Crystal	Space group	Case	Method	Remark	Result
Si2C	Cm	S substituting for C (site 1 of 4), 1 in 12	PBEsol	-	mean density of states in a window of roughly ±0.4 eV centred on E_F 0.120 states/eV per atom
As1 Mo1 Ni1	P-62m	Ge_As center (3-fold site), 1 out of 9	LDA	-	mean density of states in a window of roughly ±0.4 eV centred on E_F 0.715 states/eV per atom
rock-salt YS	Fm-3m	Se_S center, with 25% selenium	BLYP	-	mean density of states in a window of roughly ±0.4 eV centred on E_F 0.503 states/eV per atom
Au1 Ga2	Pbca	constrained to the AuSn2 lattice	PBEsol	-	mean density of states in a window of roughly ±0.4 eV centred on E_F 0.468 states/eV per atom
Ni1 Pt3 Si8	Pm-3m	+2.4% (110) biaxial strain	r2SCAN	-	mean density of states in a window of roughly ±0.4 eV centred on E_F 0.292 states/eV per atom; average in-plane normal stress (+ tensile, − compressive) 4.307 GPa
Ba3Al2Se6	I4/mmm	-	r2SCAN+D3(BJ)	-	mean density of states in a window of roughly ±0.4 eV centred on E_F 0.101 states/eV per atom
Cr1 Se8 Ta3	P-6m2	-	HSE06	not the ground state	mean density of states in a window of roughly ±0.4 eV centred on E_F 0.257 states/eV per atom; near-E_F spin polarization 12.14 %; largest atomic spin magnetic moment 3.095 Bohr magnetons
Ba5Ga2Al3Sn	P-6m2	-	PBEsol	doubtful	mean density of states in a window of roughly ±0.4 eV centred on E_F 0.443 states/eV per atom
Mg2Tl	P31m	-	r2SCAN	-	mean density of states in a window of roughly ±0.4 eV centred on E_F 0.334 states/eV per atom
Au4 Fe1 V1	Cmmm	-	PBEsol+SOC	doubtful	mean density of states in a window of roughly ±0.4 eV centred on E_F 0.842 states/eV per atom; largest atomic spin magnetic moment 2.680 Bohr magnetons; maximum absolute site-resolved orbital moment m_orb 0.045 Bohr magnetons
C1 Ge5 Si10	P3m1	-	LAK	-	mean density of states in a window of roughly ±0.4 eV centred on E_F 0.036 states/eV per atom
D019 Ni3Al	-	v_Ni^{0} center, simulation box of 24 atoms	HSE06	-	mean density of states in a window of roughly ±0.4 eV centred on E_F 0.303 states/eV per atom; near-E_F spin polarization -6.46 %; largest atomic spin magnetic moment 0.682 Bohr magnetons
Ag4 Al5	C2/m	Pd_Ag center (next to 5 Ag and 7 Al), 1 out of 12	OFR2	-	mean density of states in a window of roughly ±0.4 eV centred on E_F 0.304 states/eV per atom
Al2 Hf3 Ta1	P-3m1	-	rev-vdW-DF2	-	mean density of states in a window of roughly ±0.4 eV centred on E_F 0.790 states/eV per atom
C2 Hf1 N5 Zr6	Imm2	P_N center (site 4 of 5), 1 out of 10	r2SCAN	-	mean density of states in a window of roughly ±0.4 eV centred on E_F 0.277 states/eV per atom
Nb2 Pt1 Si2	C2/m	v_Pt^{0} center, simulation box of 30 atoms	PBEsol	doubtful: the average over energy may be far from the value at the Fermi level itself, and can even change the other way	mean density of states in a window of roughly ±0.4 eV centred on E_F 0.430 states/eV per atom
Ir2 Si1 Sn1 Sr2	P4mm	-	PBEsol	-	mean density of states in a window of roughly ±0.4 eV centred on E_F 0.522 states/eV per atom; maximum zone-centre vibrational frequency of the computational cell 356.6 cm^-1
Ba5 P2 Sb1	Fmmm	As_P center, 1 out of 8	rev-vdW-DF2	-	mean density of states in a window of roughly ±0.4 eV centred on E_F 0.540 states/eV per atom
Au3Cu13	Amm2	neutral Au vacancy (next to 1 Au and 11 Cu), 32-atom cell	HSE06	-	mean density of states in a window of roughly ±0.4 eV centred on E_F 0.237 states/eV per atom
La1 Si2	P6/mmm	-	LDA	-	mean density of states in a window of roughly ±0.4 eV centred on E_F 0.628 states/eV per atom
Hf2 Nb4 Sc1 Zr1	Cmm2	1:1 superlattice	PBEsol	-	mean density of states in a window of roughly ±0.4 eV centred on E_F 1.450 states/eV per atom
La6 Sb5 Se1	C2/m	-	r2SCAN	doubtful	mean density of states in a window of roughly ±0.4 eV centred on E_F 0.241 states/eV per atom
Co10 Cu2 Mo1 W3	P4/mmm	P = 7.5 GPa	v2-sregTM	-	mean density of states in a window of roughly ±0.4 eV centred on E_F 0.783 states/eV per atom; near-E_F spin polarization -11.53 %
Ag1 Te8 V4	I-4m2	Va_Te^{0} center (4-fold site), simulation box of 26 atoms	PBEsol	-	mean density of states in a window of roughly ±0.4 eV centred on E_F 0.608 states/eV per atom; near-E_F spin polarization 20.31 %; net spin magnetization integrated over the cell 12.71 Bohr magnetons; largest atomic spin magnetic moment 1.662 Bohr magnetons
Mg2Ag2PdSn	Cm	-	BEEF-vdW	-	mean density of states in a window of roughly ±0.4 eV centred on E_F 0.244 states/eV per atom
Mn2Ga2Si	P-3m1	spins ferromagnetic	PBEsol	-	mean density of states in a window of roughly ±0.4 eV centred on E_F 0.622 states/eV per atom; near-E_F spin polarization 11.39 %; largest atomic spin magnetic moment 1.739 Bohr magnetons
Ge2 N1 Zr6	P-31m	-	rev-vdW-DF2	-	mean density of states in a window of roughly ±0.4 eV centred on E_F 0.871 states/eV per atom
Ca3 Cu4	R-3	C_i^{0} center, simulation box of 28 atoms	PBEsol	-	mean density of states in a window of roughly ±0.4 eV centred on E_F 0.477 states/eV per atom
Al3 Au7	P6_3mc	Cd_Al center, 1 out of 12	optPBE-vdW	-	mean density of states in a window of roughly ±0.4 eV centred on E_F 0.285 states/eV per atom
Ge2 Ni2 U1	I4/mmm	+2% (100) biaxial strain	HSE06	-	mean density of states in a window of roughly ±0.4 eV centred on E_F 0.424 states/eV per atom; largest atomic spin magnetic moment 2.087 Bohr magnetons
Ta7CrAu4	I4mm	-	PBEsol	-	mean density of states in a window of roughly ±0.4 eV centred on E_F 0.621 states/eV per atom
Nb1 V4 Zr1	Cm	-	r2SCAN	-	mean density of states in a window of roughly ±0.4 eV centred on E_F 1.523 states/eV per atom